Calculated properties

FeSn(BO$_3$)$_2$ (space group P$\bar{1}$); r2SCAN+U; E(VB) − E(VB−1) in the spin channel of the valence-band maximum 1.21 eV
AgNiFeF$_6$ (space group P$\bar{3}$1c); r2SCAN+U; E(VB) − E(VB−1) in the spin channel of the valence-band maximum 0.00 eV
MnSi(BO$_3$)$_2$ (space group R$\bar{3}$); r2SCAN+U; E(VB) − E(VB−1) in the spin channel of the valence-band maximum 0.00 eV
Na$_3$Co$_2$MnO$_6$ (space group C2/m); r2SCAN+U; E(VB) − E(VB−1) in the spin channel of the valence-band maximum 1.09 eV
triclinic F6 Rb3 Ru1 (space group P1̄); r2SCAN; E(VB) − E(VB−1) in the spin channel of the valence-band maximum 0.00 eV; separation of the valence-band edges of the two spin channels 0.38 eV
NaInNpS4 (space group Imma); r2SCAN+rVV10; E(VB) − E(VB−1) in the spin channel of the valence-band maximum 0.00 eV
Tl$_2$MnCrF$_6$ (space group I4/mmm); r2SCAN+U; E(VB) − E(VB−1) in the spin channel of the valence-band maximum 0.87 eV
Cs$_3$InV$_2$Cl$_9$ (space group C2/m); r2SCAN+U+rVV10; E(VB) − E(VB−1) in the spin channel of the valence-band maximum 0.07 eV
Mg$_2$Nb$_2$VO$_8$ (space group C2/c); r2SCAN+U; E(VB) − E(VB−1) in the spin channel of the valence-band maximum 0.03 eV
K$_2$NpI$_4$Cl$_2$ (space group C2/m); r2SCAN+rVV10; E(VB) − E(VB−1) in the spin channel of the valence-band maximum 0.00 eV
Cu2Mg11O13 (space group C2/m); r2SCAN; E(VB) − E(VB−1) in the spin channel of the valence-band maximum 0.00 eV
SrMnB2O5 (space group Pbca); r2SCAN+U; E(VB) − E(VB−1) in the spin channel of the valence-band maximum 0.00 eV
C$_6$H$_{20}$CuN$_4$O$_6$ (space group P$\bar{1}$); r2SCAN+rVV10; E(VB) − E(VB−1) in the spin channel of the valence-band maximum 0.97 eV; separation of the valence-band edges of the two spin channels 0.47 eV
MnIn$_2$Br$_4$ (space group Fddd); r2SCAN+U+rVV10; E(VB) − E(VB−1) in the spin channel of the valence-band maximum 0.00 eV
FrZnCrF$_6$ (space group Imma); r2SCAN+U; E(VB) − E(VB−1) in the spin channel of the valence-band maximum 0.14 eV
Ba$_2$MnSi$_2$O$_7$Cl (space group P4bm); r2SCAN+U; E(VB) − E(VB−1) in the spin channel of the valence-band maximum 0.00 eV